- Nb2CN (Cmc21): GGA-PBEsol unit-cell volume (16 atoms) 175.2 Å³, volume per atom 10.95 Å³
- YTa3N6 (P21/c): r²SCAN volume of the unit cell (Z = 8) 983.2 Å³, volume per atom 12.29 Å³
- NbP (P-6m2): PET-MAD-S 1.6 (machine-learned potential) cell volume 31.94 Å³, number of atoms in the cell 2
- TiNbCN (R-3m): GGA-PBEsol conventional cell volume (hexagonal axes, Z = 6) 245.3 Å³
- manganese ditelluride (P-3m1): rVV10 unit cell volume (Z = 1) 80.36 Å³, volume per atom 26.79 Å³
- tricesium arsenide (Fm-3m): AM05 unit cell volume (16 atoms) 678.3 Å³
- BiGa27As26 (F-43m): r²SCAN conventional cell volume 4977 Å³, number of formula units Z 4
- Ba3Sn2O7 (I4/mmm): r²SCAN unit cell volume (24 atoms) 371.5 Å³, volume per atom 15.48 Å³
- Tl2MgSe4 (R-3m): r2SCAN+D3(BJ) cell volume V (hexagonal axes) 590.7 Å³, number of atoms in the cell 21, volume per atom 28.13 Å³
- SnInAg6 (P4/mmm): GGA-PBEsol volume of the unit cell (Z = 1) 143.9 Å³, volume per atom 17.99 Å³
- Ni4PdAuFe2 (P4/mmm): DFT-LDA conventional cell volume (8 atoms) 93.46 Å³, volume per atom 11.68 Å³
- Al2CaCO2 (P-3m1): r²SCAN unit cell volume (6 atoms) 73.80 Å³
- AlGaTe2 (Cm): DFT-LDA volume of the conventional unit cell 695.7 Å³, number of formula units Z 6
- Rh2Ba6PBr3 (C2/m): r2SCAN+rVV10 cell volume 841.9 Å³, number of formula units Z 2, volume per atom 35.08 Å³
- Au2ZrMg (Fm-3m): GGA-PBEsol unit cell volume 293.6 Å³, number of atoms in the cell 16
- TaSiC2 (P63mc): GGA-PBEsol cell volume V (Z = 2) 97.57 Å³